Simulation summary

Task: estimate the PBE result for Nb4CN3 (Pmn21).
Answer: unit cell volume 173.2 Å³ and number of formula units Z 2

Task: estimate the r2SCAN result for B<sub>3</sub>N (P-4m2).
Answer: unit cell volume (4 atoms) 26.80 Å³

Task: estimate the r2SCAN+rVV10 result for Sc<sub>5</sub>SeP<sub>4</sub> (R-3m).
Answer: unit cell volume (hexagonal axes, Z = 3) 569.0 Å³

Task: estimate the r2SCAN result for CaSnTe<sub>2</sub> (P4/mmm).
Answer: unit cell volume (Z = 1) 130.4 Å³

Q: What does r2SCAN+rVV10 give for LaNiO<sub>6</sub>Cl (P312) (remark: not the ground state)?
A: The unit cell volume (9 atoms) is 106.0 Å³.

Task: estimate the r2SCAN result for CrNi<sub>3</sub> (P6<sub>3</sub>/mmc) (remark: not the ground state).
Answer: unit cell volume (8 atoms) 87.64 Å³ and volume per atom 10.96 Å³

Task: estimate the SevenNet-l3i5 (machine-learned potential) result for Co<sub>3</sub>IrPt<sub>4</sub>Si<sub>4</sub> (I-42m).
Answer: unit cell volume 321.3 Å³ and number of formula units Z 2

Task: estimate the PBEsol result for Cr3MnAl2 (P4mm).
Answer: unit cell volume (Z = 1) 71.62 Å³ and volume per atom 11.94 Å³

Task: estimate the mBEEF result for Ga<sub>2</sub>Al<sub>2</sub>N<sub>3</sub>Sb (Cmm2).
Answer: unit cell volume (16 atoms) 231.5 Å³

Task: estimate the SevenNet-l3i5 (machine-learned potential) result for NbW<sub>6</sub>Mo (P4/mmm).
Answer: unit cell volume 131.4 Å³, number of atoms in the cell 8 and volume per atom 16.42 Å³

Task: estimate the PET-OMAD-S (machine-learned potential) result for Y2Pt2In3 (C2/m).
Answer: unit cell volume (14 atoms) 302.2 Å³

Q: What does PET-OMat-S (machine-learned potential) give for ScCo<sub>2</sub>BSi (I4mm)?
A: The unit cell volume (10 atoms) is 118.2 Å³.

Q: What does PBEsol give for GaIn<sub>2</sub>As<sub>3</sub> (P3m1)?
A: The unit cell volume (Z = 1) is 158.3 Å³ and the volume per atom is 26.39 Å³.

Task: estimate the r2SCAN result for BaSr<sub>2</sub>(O<sub>2</sub>)<sub>3</sub> (C2/m).
Answer: unit cell volume 266.4 Å³ and number of atoms in the cell 18

Q: What does r2SCAN give for PbCdSn<sub>2</sub>Se<sub>4</sub> (P-1)?
A: The unit cell volume is 427.7 Å³ and the number of formula units Z is 2.

Task: estimate the GAM result for Hf3ScSb2 (P-4m2).
Answer: unit cell volume 129.2 Å³ and number of atoms in the cell 6